DFT results

We ran r2SCAN with HSE06 band edges on c-BN(001) with a Zr3Au overlayer (remark: this method failed its lab check) and found that its electron injection barrier is 2.87 eV and its hole injection barrier is 2.91 eV.
We ran HSE on substitutional As on the Si site at the C54-TiSi2(111)/Si(001) interface (1.12×10¹⁴/cm²) (remark: an idealized interface; the same calculation in r2SCAN failed its lab check) and found that its electron Schottky barrier height is 0.50 eV and its φ_B,p is 0.65 eV.
When Si(110) with a NiSi2 overlayer, with segregated Al is calculated with r2SCAN with HSE06 band edges (remark: this method failed a lab check: a barrier's change on adding atoms), the electron injection barrier is 0.451 eV and the hole injection barrier is 0.668 eV.
We ran r2SCAN with HSE06 band edges on 3C-SiC(100) with a Lu overlayer (remark: this method failed its lab check) and found that its electron injection barrier is 0.38 eV and its hole injection barrier is 1.85 eV.
We ran r2SCAN+rVV10 with HSE06 band edges on P21/m HfTe3(10-1) on I-42d CuGaSe2(110) (remark: this method failed a lab check: a barrier's change between two metals on one substrate) and found that its electron injection barrier is 0.77 eV and its hole injection barrier is 0.60 eV.
Experimentally, Ti on InP has a Schottky barrier for electrons of 0.53 eV ((100) face, 300 K, n-type, chemically etched surface, Au/Ti contact, C-V) and a Schottky barrier for holes of 0.74 eV (p-type). We ran r2SCAN+rVV10 with HSE06 band edges on the hexagonal Ti(0001)/cubic InP(110) contact (remark: this method failed a lab check: a barrier's change between two metals on one substrate) and found that its electron injection barrier is 0.138 eV and its hole injection barrier is 1.24 eV.
We ran r2SCAN+rVV10 with HSE06 band edges on the rock-salt NdSb(100)/trirutile MgTa2O6(100) contact (remark: this method failed a lab check: a barrier's change between two metals on one substrate; 4f levels left out) and found that its electron injection barrier is 0.404 eV and its hole injection barrier is 4.04 eV.
We ran r2SCAN with HSE06 band edges on GaN(0001) with a Zr3Cu4Si2 overlayer (remark: this method failed its lab check) and found that its electron injection barrier is 0.39 eV and its hole injection barrier is 2.76 eV.
We ran r2SCAN+rVV10 with HSE06 band edges on P6/mmm YGa2(10-11) on Pnna BiNbO4(010) (remark: this method failed a lab check: a barrier's change between two metals on one substrate) and found that its electron injection barrier is 1.20 eV and its hole injection barrier is 2.94 eV.
When Tl(0001)/Ca-terminated CaZrO3(010) is calculated with r2SCAN+rVV10 with HSE06 band edges, the electron injection barrier is 2.20 eV.
When the orthorhombic V2B3(010)/hexagonal AlN(10-10) contact is calculated with r2SCAN+rVV10 with HSE06 band edges (remark: this method failed a lab check: a barrier's change between two metals on one substrate), the electron injection barrier is 2.72 eV and the hole injection barrier is 2.93 eV.
When the hexagonal Hf(10-10)/tetragonal BaAl2Te4(100) contact is calculated with r2SCAN+rVV10 with HSE06 band edges (remark: this method failed a lab check: a barrier's change between two metals on one substrate), the electron injection barrier is 0.30 eV and the hole injection barrier is 1.71 eV.